Calculated properties

TaRh [Pmma, No. 51] | DFT (r2SCAN) | unit cell volume (12 atoms): 187.6 Å³ | volume per atom: 15.63 Å³
Ac$_{2}$H$_{4}$Te [R$\bar{3}$m, No. 166] | DFT (r2SCAN) | unit cell volume (hexagonal axes): 396.3 Å³ | number of formula units Z: 3
In4Al3GaO12 [R3] | DFT (PBE) | unit cell volume (hexagonal axes): 646.7 Å³ | number of atoms in the cell: 60
PdPb$_{7}$Bi$_{2}$ [I$\bar{4}$, No. 82] | DFT (r2SCAN) | unit cell volume (Z = 4): 1236 Å³
Ba$_{2}$Zn$_{4}$Al$_{2}$SiGe [Amm2, No. 38] | PET-MAD-S 1.6 (machine-learned potential) | unit cell volume: 431.1 Å³ | number of formula units Z: 2
W$_{3}$Ag [Cmmm, No. 65] | PET-MAD-S 1.6 (machine-learned potential) | unit cell volume: 129.8 Å³ | number of atoms in the cell: 8
Sn$_{5}$Si$_{3}$ [P$\bar{4}$3m, No. 215] | PET-OMat-S (machine-learned potential) | unit cell volume (8 atoms): 240.4 Å³ | volume per atom: 30.04 Å³
Ti3GeN2 [P63/mmc] | DFT (r2SCAN) | unit cell volume: 139.2 Å³ | number of formula units Z: 2
ScGe2SbTe5 [P3m1] | rev-vdW-DF2 | unit cell volume (9 atoms): 262.3 Å³
Sc3AsSe2 [Immm] | DFT (r2SCAN) | unit cell volume: 245.6 Å³ | number of atoms in the cell: 12
Ca2Ag3AuSi2S8 [P2] | DFT (PBEsol) | unit cell volume (Z = 1): 330.7 Å³
AlGaPbBr$_{6}$ [R3, No. 146] | r2SCAN+D3(BJ) | unit cell volume (hexagonal axes): 903.8 Å³ | number of atoms in the cell: 27
Mg$_{2}$Hg$_{2}$ZnTe$_{5}$ [I$\bar{4}$m2, No. 119] | DFT (PBEsol) | unit cell volume: 655.4 Å³ | number of formula units Z: 2
LuNiC$_{2}$ [Amm2, No. 38] | PBE+D3 | unit cell volume: 90.40 Å³ | number of atoms in the cell: 8
ScGaO$_{3}$ [R$\bar{3}$, No. 148] | SevenNet-0 (machine-learned potential) | unit cell volume (hexagonal axes, Z = 6): 329.6 Å³ | volume per atom: 10.99 Å³
NaTlS$_{3}$ [Cm, No. 8] | DFT (r2SCAN) | unit cell volume: 262.1 Å³ | number of atoms in the cell: 10
SnVH$_{3}$ [Cmcm, No. 63] | DFT (PBE) | unit cell volume (20 atoms): 201.2 Å³
TiCo$_{2}$Pt [P4/mmm, No. 123] | EAM (force field) (remark: doubtful: it relaxed to a cell whose proportions differ from the given one's by over 8%) | unit cell volume (4 atoms): 53.50 Å³
Hg$_{4}$SeS$_{2}$Te [Pm, No. 6] | DFT (PBEsol) | unit cell volume: 227.3 Å³ | number of formula units Z: 1 | volume per atom: 28.42 Å³
Sc$_{4}$Ga$_{3}$Sn [Imm2, No. 44] | DFT (r2SCAN) | unit cell volume: 334.2 Å³ | number of atoms in the cell: 16
Rh$_{2}$In$_{2}$Sn [P$\bar{3}$m1, No. 164] | r2SCAN+SOC | unit cell volume (5 atoms): 95.54 Å³
Ti6AlSn [P-3m1] | DFT (r2SCAN) | unit cell volume (16 atoms): 275.6 Å³ | volume per atom: 17.23 Å³
Na$_{3}$LuCl$_{6}$ [R$\bar{3}$, No. 148] | WC | unit cell volume (hexagonal axes): 788.6 Å³ | number of formula units Z: 3 | volume per atom: 26.29 Å³
Tm6SeO12 [R-3] | DFT (r2SCAN) | unit cell volume (hexagonal axes): 711.4 Å³ | number of atoms in the cell: 57 | volume per atom: 12.48 Å³
IrCuAl4 [R-3m] | PET-OMAD-S (machine-learned potential) | unit cell volume (hexagonal axes): 292.5 Å³ | number of atoms in the cell: 18 | volume per atom: 16.25 Å³
PbSnS$_{2}$ [R$\bar{3}$m, No. 166] | PET-MAD-S 1.6 (machine-learned potential) | unit cell volume (hexagonal axes): 309.4 Å³ | number of formula units Z: 3
BaH$_{2}$ [Pnma, No. 62] | PET-MAD (a learned potential that was trained on r2SCAN), at its own relaxed structure and not DFT's | unit cell volume: 221.3 Å³ | number of atoms in the cell: 12
ZrPdIn$_{2}$ [P4/mmm, No. 123] | vdW-DF3-opt1 | unit cell volume: 77.26 Å³ | number of formula units Z: 1 | volume per atom: 19.32 Å³
Au$_{2}$S$_{3}$ [Fdd2, No. 43] | DFT (PBE) | unit cell volume (Z = 8): 857.2 Å³
CaCdS2O8 [Amm2] | DFT (PBEsol) | unit cell volume: 297.2 Å³ | number of formula units Z: 2
CaNi2In2 [C2/m] | DFT (r2SCAN) | unit cell volume: 200.5 Å³ | number of formula units Z: 2 | volume per atom: 20.05 Å³
hcp Y [P63/mmc] | DFT (PBE) | unit cell volume (2 atoms): 65.48 Å³